According to r2SCAN, orthorhombic Lu2Mo3O12 has an electron effective mass along b of 1.4 m_e, a m_e* along c of 1.4 m_e and an electron effective mass along a of 22 m_e. According to PBEsol, ZrCo2Al intermetallic (#139) has an average volume per atom of 13 A^3/atom. According to HSE06, the strontium zinc oxide Sr3ZnO4 (#65) has a calculated energy band gap of 3.5 eV. At the r2SCAN level, Bi2Te2O5(TeO3)2 (#14) shows a number of electrons in occupied 5p states per Te atom of 1.9, an occupied Te 5p band center relative to the valence band maximum of -4.21 eV, a number of electrons in occupied 2p states per O atom of 5.0 and an occupied O 2p band center relative to the valence band maximum of -2.70 eV.